Simulation summary

| Compound | Space group | Theory | Result | experiment |
|---|---|---|---|---|
| Y3PtAu2 | P4/mmm, #123 | r2SCAN | E_above_hull 58 meV per atom; cohesive energy Ec 5.18 eV/atom; DOS(EF) 0.63 per eV per atom; unrenormalised electronic heat capacity coefficient 9.00 mJ/(mol K²); crystal density 10.57 g cm⁻³; formation energy with SOC -1.041 eV/atom | - |
| LaNiPdGa2 | P4/nmm, #129 | r2SCAN | E_above_hull 4 meV per atom; cohesive energy Ec 4.39 eV/atom; DOS(EF) 0.83 per eV per atom; unrenormalised electronic heat capacity coefficient 9.85 mJ/(mol K²); crystal density 8.04 g cm⁻³ | - |
| Cs3Sc2HfTe6 | C2/m | r2SCAN+rVV10 | E_above_hull 27 meV per atom; cohesive energy Ec 4.04 eV/atom; DOS(EF) 0.43 per eV per atom; unrenormalised electronic heat capacity coefficient 12.1 mJ/(mol K²); crystal density 5.70 g cm⁻³; formation energy with SOC -1.332 eV/atom | - |
| V2Mn4Ga3 | P-3m1, #164 | r2SCAN | E_above_hull 43 meV per atom; cohesive energy Ec 3.68 eV/atom; DOS(EF) 0.47 per eV per atom; unrenormalised electronic heat capacity coefficient 9.99 mJ/(mol K²); crystal density 6.96 g cm⁻³ | - |
| SrLaIn2 | P2_1/m, #11 | r2SCAN | E_above_hull 7 meV per atom; cohesive energy Ec 3.24 eV/atom; DOS(EF) 0.49 per eV per atom; unrenormalised electronic heat capacity coefficient 4.60 mJ/(mol K²); crystal density 5.45 g cm⁻³ | - |
| Hf2VSe6 | C2/m, #12 | r2SCAN+rVV10 | E_above_hull 57 meV per atom; cohesive energy Ec 5.10 eV/atom; DOS(EF) 0.36 per eV per atom; unrenormalised electronic heat capacity coefficient 7.74 mJ/(mol K²); crystal density 6.69 g cm⁻³; formation energy with SOC -1.262 eV/atom | - |
| MoCrNi6 | Fmmm, #69 | r2SCAN | E_above_hull 70 meV per atom; cohesive energy Ec 4.59 eV/atom; DOS(EF) 0.89 per eV per atom; unrenormalised electronic heat capacity coefficient 16.88 mJ/(mol K²); crystal density 9.18 g cm⁻³ | - |
| Y4CoCu3 | P4/mmm, #123 | r2SCAN | E_above_hull 21 meV per atom; cohesive energy Ec 4.30 eV/atom; DOS(EF) 0.66 per eV per atom; unrenormalised electronic heat capacity coefficient 12.48 mJ/(mol K²); crystal density 6.13 g cm⁻³ | - |
| LaPdAu2 | Pmmn, #59 | r2SCAN | E_above_hull 69 meV per atom; cohesive energy Ec 4.46 eV/atom; DOS(EF) 0.34 per eV per atom; unrenormalised electronic heat capacity coefficient 3.24 mJ/(mol K²); crystal density 12.71 g cm⁻³; formation energy with SOC -0.746 eV/atom | - |
| CrB-type ZrAl | Cmcm | r2SCAN | E_above_hull 22 meV per atom; cohesive energy Ec 5.16 eV/atom; DOS(EF) 0.58 per eV per atom; unrenormalised electronic heat capacity coefficient 2.74 mJ/(mol K²); crystal density 5.00 g cm⁻³ | density = 5.02 g/cm³ (X-ray density, Guinier X-ray diffraction) |
| VMoRhIr | Pmmm | r2SCAN | E_above_hull 43 meV per atom; cohesive energy Ec 6.07 eV/atom; DOS(EF) 0.79 per eV per atom; unrenormalised electronic heat capacity coefficient 7.44 mJ/(mol K²); crystal density 13.03 g cm⁻³; formation energy with SOC -0.358 eV/atom | - |
| NaRh6Si4 | P-6m2, #187 | r2SCAN | E_above_hull 0.0 meV per atom; cohesive energy Ec 5.55 eV/atom; DOS(EF) 0.33 per eV per atom; unrenormalised electronic heat capacity coefficient 8.5 mJ/(mol K²); crystal density 8.01 g cm⁻³ | - |
| La6Zn5Bi | Cmmm, #65 | r2SCAN | E_above_hull 54 meV per atom; cohesive energy Ec 3.21 eV/atom; DOS(EF) 0.70 per eV per atom; unrenormalised electronic heat capacity coefficient 19.7 mJ/(mol K²); crystal density 6.83 g cm⁻³; formation energy with SOC -0.437 eV/atom | - |
| Ca3Mg2In2 | Immm, #71 | r2SCAN | E_above_hull 43 meV per atom; cohesive energy Ec 2.42 eV/atom; DOS(EF) 0.41 per eV per atom; unrenormalised electronic heat capacity coefficient 6.72 mJ/(mol K²); crystal density 3.26 g cm⁻³ | - |
| Ba2InGe3 | Cm, #8 | r2SCAN | E_above_hull 51 meV per atom; cohesive energy Ec 3.60 eV/atom; DOS(EF) 0.43 per eV per atom; unrenormalised electronic heat capacity coefficient 6.00 mJ/(mol K²); crystal density 5.63 g cm⁻³ | - |
| PdCu3Al4 | P4/mmm, #123 | r2SCAN | E_above_hull 37 meV per atom; cohesive energy Ec 4.15 eV/atom; DOS(EF) 0.18 per eV per atom; unrenormalised electronic heat capacity coefficient 3.44 mJ/(mol K²); crystal density 6.35 g cm⁻³ | - |